Simulation summary

With DFT (r2SCAN), we obtain for amorphous 77.3SiO₂–17.2Al₂O₃–5.5La₂O₃ (mol%) (remark: a learned potential made the glass) a formation energy per atom (ΔE_f) of -3.032 eV per atom.

Calculations on SrCuF₄ (space group Cmc2₁, #36) with r2SCAN and HSE06 yield a position of the strongest infrared absorption band of 243 cm^-1, an integrated molar absorption coefficient of the strongest IR band of 256 km/mol, a total infrared absorption intensity of 1283 km/mol and a highest LO frequency of the IR-active modes of 570 cm^-1.

Calculations on Zn₃Al₂ (space group Fddd, #70) with DFT (r2SCAN) yield an atomic volume of 15.5 Å^3/atom.

With hybrid DFT (HSE06), we obtain for RbAlTe₂ (space group I4/mcm, #140) a calculated electronic band gap of 2.57 eV.